First-principles data

vertical bismuth oxychloride/hafnium nitride iodide heterostructure of monolayers by r2SCAN+rVV10 with HSE06 band edges -> conduction band offset of the top layer with respect to the bottom layer -0.852 eV
vertical Mo0.5W0.5S2/PtSeS heterostructure of monolayers by r2SCAN+rVV10 with HSE06 band edges -> conduction band offset of the top layer with respect to the bottom layer 0.594 eV
vertical hafnium diselenide/tungsten diselenide heterostructure of monolayers by r2SCAN+rVV10 with HSE06 band edges -> conduction band offset of the top layer with respect to the bottom layer -1.22 eV
vertical antimony telluride/ZrSeS heterostructure of monolayers by r2SCAN+rVV10 with HSE06 band edges -> conduction band offset of the top layer with respect to the bottom layer 0.276 eV